Ag2BiS3 [P-1] by r²SCAN → density of states at the Fermi level with spin-orbit coupling 0.40 per eV per atom
NiAuO₂ [P6₃/mmc, No. 194] by r2SCAN+U → density of states at the Fermi level with spin-orbit coupling 0.56 per eV per atom
Y3MgRhIr2In2 [Amm2] by r²SCAN → density of states at the Fermi level with spin-orbit coupling 0.61 per eV per atom
Ta₂Ge [I4/mcm, No. 140] by r²SCAN → density of states at the Fermi level with spin-orbit coupling 0.49 per eV per atom
Nb₅ZnSb₂ [I4/mcm, No. 140] by r²SCAN → density of states at the Fermi level with spin-orbit coupling 0.61 per eV per atom
Hf₂V₃Ir [R-3m, No. 166] by r²SCAN → density of states at the Fermi level with spin-orbit coupling 0.43 per eV per atom, E_coh (SOC) 5.92 eV per atom
Y₂IrCu [Fm-3m, No. 225] by r²SCAN → density of states at the Fermi level with spin-orbit coupling 0.55 per eV per atom, E_coh (SOC) 5.21 eV per atom
Pd2VTe4 [C2/m] by r²SCAN → density of states at the Fermi level with spin-orbit coupling 0.54 per eV per atom
Ca₂Pd₂Sn [C2/c, No. 15] by r²SCAN → density of states at the Fermi level with spin-orbit coupling 0.63 per eV per atom
Hf₄C₃N [Pm-3m, No. 221] by r²SCAN → density of states at the Fermi level with spin-orbit coupling 0.16 per eV per atom, E_coh (SOC) 7.81 eV per atom
Nb12IrSn3 [Pmmm] by r²SCAN → density of states at the Fermi level with spin-orbit coupling 0.84 per eV per atom
Ca₃Mg₄Pt₄ [Immm, No. 71] by r²SCAN → density of states at the Fermi level with spin-orbit coupling 0.33 per eV per atom, E_coh (SOC) 3.86 eV per atom